Simulation summary

ZrSnS$_{3}$Se in Pmn2$_{1}$, #31, two-dimensional structure, 1-layer by HSE06+D3 => cleavage energy 0.22 J/m²
Y$_{3}$WC$_{3}$ in Cmcm, #63 by r2SCAN => field gradient Vzz (W) 53.8 ×10²¹ V/m², field gradient's asymmetry (W) 0.76
TiSb$_{3}$S$_{8}$ in R$\bar{3}$m, #166 by r²SCAN+rVV10 => unscreened plasma energy of free electrons 2.89 eV, least unscreened plasma energy over polarisations 1.07 eV, lowest plasmon 1.35 eV, width of clear window above plasmon 0.00 eV, sunlight absorbed by an opaque piece 66 %, daylight through a 10 nm film 66 %
MnTiV$_{4}$O$_{12}$ in C2, #5 by r²SCAN+SOC => orbital moments (spins along [1 0 0.77], Mn) -0.003 μB, orbital moments (spins along [−0.06 0 1], Mn) -0.003 μB
TiNi7Sb2As2 in I4/mmm by r2SCAN => states at the Fermi level 0.39 per eV per atom
C12H28Cl2CuN4O2 in P-1 by r²SCAN+rVV10 => field gradient Vzz (Cu) -10.0 ×10²¹ V/m², field gradient's asymmetry (Cu) 0.34, quadrupole coupling size (Cu) 53.4 MHz, highest NQR line (Cu) 27.2 MHz, field gradient Vzz (O) -18.5 ×10²¹ V/m², field gradient's asymmetry (O) 0.84
CsNaHgF6 in P312 by r²SCAN shifted to the HSE06 gap => refractive index at long wavelengths 1.64, electronic permittivity 2.69, refractive index at 589 nm 1.73, birefringence at long wavelengths 0.014, birefringence at 589 nm 0.014, onset of direct absorption at 1 per μm 2.63 eV
RbCuMoCl$_{6}$ in C2, #5 by r²SCAN+U+rVV10 => field gradient Vzz (Rb) -3.69 ×10²¹ V/m², field gradient's asymmetry (Rb) 0.10, quadrupole coupling size (Rb) 11.9 MHz, highest NQR line (Rb) 5.96 MHz, field gradient Vzz (Cu) -16.7 ×10²¹ V/m², field gradient's asymmetry (Cu) 0.01
BaSc$_{2}$S$_{4}$ in Pnma, #62 by r2SCAN => rms displacement at 298 K (Ba, a) 0.087 Å, rms displacement at 298 K (Ba, b) 0.083 Å, rms displacement at 298 K (Ba, c) 0.096 Å, rms displacement at 298 K (Sc, a) 0.088 Å, rms displacement at 298 K (Sc, b) 0.083 Å, rms displacement at 298 K (Sc, c) 0.085 Å
Ti$_{3}$Mo in Immm, #71 by r2SCAN => calculated band gap 0.00 eV
MnTcO$_{4}$Cl in C2/m, #12 by HSE06 => calculated least direct gap 2.42 eV
(11$\bar{2}$0) MgZnS$_{2}$ surface in P3m1, #156, outermost layer MgZnS$_{2}$, subsurface MgZnS$_{2}$, from the bulk band edges by HSE06 => surface electron affinity 3.20 eV
BaAu$_{2}$SiS$_{4}$ in I222, #23, 300 K by r²SCAN+rVV10 => median speed (heat carriers along the best direction) 1.2 km/s, median lifetime (heat carriers along the best direction) 9.6 ps
BaCa$_{2}$ZnS$_{4}$ in Cmcm, #63 by HSE06 => electronic permittivity 4.65, refractive index 2.16, birefringence 0.037, reflectance below the gap 0.134, electronic polarisability 25.4 Å³ per formula unit
Ni$_{2}$PdCu$_{9}$ in P4/mmm, #123 by r2SCAN => bulk modulus 175 GPa
B$_{3}$P$_{2}$Sb in P3m1, #156, neutral P vacancy (V$_\text{P}$) (site 4 of 4), 48 atoms per supercell by r2SCAN => net spin moment of the cell 1 μB